Simulation summary

Formula; Space group; System; Functional; Result
tetragonal TiNbRu₂; P4/mmm, tetragonal; -; PBEsol; lowest zone-centre optic mode frequency (negative when imaginary) 143.3 1/cm
tetragonal Ga₃P₂As; I4̄m2, tetragonal; -; PBEsol; "lowest zone-centre optic mode frequency (negative when imaginary) 82.10 1/cm; average κL at 300 K 37.05 W m⁻¹ K⁻¹; lattice thermal conductivity κ⊥ (normal to c) at 300 K 40.92 W m⁻¹ K⁻¹; directionally averaged lattice thermal conductivity at 300 K without isotope scattering 38.19 W m⁻¹ K⁻¹"
Ruddlesden-Popper Ba₂SnO₄; -; -; PBEsol; "lowest zone-centre optic mode frequency (negative when imaginary) 86.31 1/cm; average κL at 300 K 4.357 W m⁻¹ K⁻¹; lattice thermal conductivity κ⊥ (normal to c) at 300 K 4.651 W m⁻¹ K⁻¹; lattice contribution to the c-axis thermal conductivity at 300 K 3.768 W m⁻¹ K⁻¹; directionally averaged lattice thermal conductivity at 300 K without isotope scattering 4.374 W m⁻¹ K⁻¹"
NiCuAl2; P4/mmm; -; PBE; lowest zone-centre optic mode frequency (negative when imaginary) 83.13 1/cm
tetragonal TaRu₂Al; P4/mmm, tetragonal; -; SevenNet-0 (machine-learned potential); lowest zone-centre optic mode frequency (negative when imaginary) 79.83 1/cm
hexagonal Pd₃Cu₃Sn₂; P6̄m2, hexagonal; -; PBEsol; "lowest zone-centre optic mode frequency (negative when imaginary) 61.23 1/cm; phonon-limited basal-plane resistivity at 300 K 18.76 micro-ohm cm; ρc (phonon-limited, 300 K) 9.841 micro-ohm cm; electron-phonon coupling parameter 0.344; electron MFP at 300 K 8.412 nm"
L10 AuCu; P4/mmm; +1% biaxial strain in the (001) plane; PET-OMat-S (machine-learned potential); lowest zone-centre optic mode frequency (negative when imaginary) 151.5 1/cm
trigonal TiMo₂; P3̄m1, trigonal; -; PBEsol; "lowest zone-centre optic mode frequency (negative when imaginary) 194.8 1/cm; phonon-limited basal-plane resistivity at 300 K 14.95 micro-ohm cm; ρc (phonon-limited, 300 K) 13.96 micro-ohm cm; electron-phonon coupling parameter 0.499; electron MFP at 300 K 5.197 nm"
rock-salt CdO; -; (111) in-plane biaxial strain of +0.75%; PBEsol; lowest zone-centre optic mode frequency (negative when imaginary) 243.7 1/cm
rock-salt LaSb; Fm3̄m, cubic; +1.5% biaxial strain in (001), no Poisson relaxation; revPBE+D3(BJ)-ATM; lowest zone-centre optic mode frequency (negative when imaginary) 116.2 1/cm
cubic WRu₂Al; Fm3̄m, cubic; -; r²SCAN; lowest zone-centre optic mode frequency (negative when imaginary) 147.7 1/cm
hexagonal TaB₂; -; -; PBE; lowest zone-centre optic mode frequency (negative when imaginary) 395.0 1/cm
tetragonal WMoCuAl₅; P4/mmm, tetragonal; -; PBEsol; lowest zone-centre optic mode frequency (negative when imaginary) 97.15 1/cm
rhombohedral CdCl₂; R3̄m, rhombohedral; under uniaxial strain of +0.8% in the [112̄0] direction; PBE+D3(BJ); "lowest zone-centre optic mode frequency (negative when imaginary) 125.8 1/cm; average κL at 300 K 2.238 W m⁻¹ K⁻¹; lattice thermal conductivity κ⊥ (normal to c) at 300 K 2.925 W m⁻¹ K⁻¹; lattice contribution to the c-axis thermal conductivity at 300 K 0.863 W m⁻¹ K⁻¹; directionally averaged lattice thermal conductivity at 300 K without isotope scattering 2.252 W m⁻¹ K⁻¹"
orthorhombic Ga₂AlNP₂; Imm2, orthorhombic; -; SevenNet-l3i5 (machine-learned potential); lowest zone-centre optic mode frequency (negative when imaginary) 84.81 1/cm
hexagonal TiMoN₂; P6̄m2, hexagonal; -; r²SCAN; "lowest zone-centre optic mode frequency (negative when imaginary) 163.5 1/cm; phonon-limited basal-plane resistivity at 300 K 83.29 micro-ohm cm; ρc (phonon-limited, 300 K) 130.1 micro-ohm cm; electron-phonon coupling parameter 1.165; electron MFP at 300 K 1.540 nm"
tetragonal Pt₂Si; I4/mmm, tetragonal; -; r²SCAN; lowest zone-centre optic mode frequency (negative when imaginary) 136.4 1/cm
NiAs-type SnCu; -; under 2 GPa pressure; SevenNet-l3i5 (machine-learned potential); lowest zone-centre optic mode frequency (negative when imaginary) 98.42 1/cm
rock-salt NaCl; Fm-3m; +0.75% biaxial strain in the (001) plane; r²SCAN; lowest zone-centre optic mode frequency (negative when imaginary) 170.7 1/cm
NaBi; P4/mmm; -; PBEsol; lowest zone-centre optic mode frequency (negative when imaginary) 99.97 1/cm
Ti2AgAl; I4/mmm; -; PBEsol; lowest zone-centre optic mode frequency (negative when imaginary) 159.2 1/cm
Nowotny–Juza LiZnN; -; under 15 GPa pressure; PBEsol; "lowest zone-centre optic mode frequency (negative when imaginary) 407.3 1/cm; average κL at 300 K 26.16 W m⁻¹ K⁻¹; directionally averaged lattice thermal conductivity at 300 K without isotope scattering 35.00 W m⁻¹ K⁻¹"
rhombohedral ZrNbMoC₂; R3m, rhombohedral; -; r²SCAN; lowest zone-centre optic mode frequency (negative when imaginary) 125.8 1/cm
pyrite-type MgTe₂; -; -; PBEsol; "lowest zone-centre optic mode frequency (negative when imaginary) 52.87 1/cm; average κL at 300 K 3.159 W m⁻¹ K⁻¹; directionally averaged lattice thermal conductivity at 300 K without isotope scattering 3.379 W m⁻¹ K⁻¹"
2H-AgGaO₂; -; -; PBEsol; "lowest zone-centre optic mode frequency (negative when imaginary) 37.09 1/cm; average κL at 300 K 22.48 W m⁻¹ K⁻¹; lattice thermal conductivity κ⊥ (normal to c) at 300 K 20.01 W m⁻¹ K⁻¹; lattice contribution to the c-axis thermal conductivity at 300 K 27.43 W m⁻¹ K⁻¹; directionally averaged lattice thermal conductivity at 300 K without isotope scattering 22.78 W m⁻¹ K⁻¹"
rhombohedral AlTaC₂; R3̄m, rhombohedral; -; PBEsol; "lowest zone-centre optic mode frequency (negative when imaginary) 136.2 1/cm; phonon-limited basal-plane resistivity at 300 K 16.91 micro-ohm cm; ρc (phonon-limited, 300 K) 23.24 micro-ohm cm; electron-phonon coupling parameter 0.442; electron MFP at 300 K 9.697 nm"
rutile ZnF₂; P4₂/mnm, tetragonal; -; PBEsol; "lowest zone-centre optic mode frequency (negative when imaginary) 61.37 1/cm; average κL at 300 K 7.700 W m⁻¹ K⁻¹; lattice thermal conductivity κ⊥ (normal to c) at 300 K 6.739 W m⁻¹ K⁻¹; lattice contribution to the c-axis thermal conductivity at 300 K 9.620 W m⁻¹ K⁻¹; directionally averaged lattice thermal conductivity at 300 K without isotope scattering 7.780 W m⁻¹ K⁻¹"
hexagonal TaVN₂; P6̄m2, hexagonal; -; PET-OMat-S (machine-learned potential); lowest zone-centre optic mode frequency (negative when imaginary) 215.0 1/cm
cubic InAlSi; F4̄3m, cubic; -; PBEsol; lowest zone-centre optic mode frequency (negative when imaginary) 166.5 1/cm
rhombohedral CdPbS₂; R3m, rhombohedral; lattice fixed to that of CdHgS₂; PET-OMAD-S (machine-learned potential); lowest zone-centre optic mode frequency (negative when imaginary) -39.21 1/cm
rhombohedral ScNbSe₃; R3̄, rhombohedral; -; PET-OMAD-S (machine-learned potential); lowest zone-centre optic mode frequency (negative when imaginary) -49.47 1/cm
orthorhombic TiPBr; Pmmn, orthorhombic; -; PBE+D3(BJ); lowest zone-centre optic mode frequency (negative when imaginary) 74.67 1/cm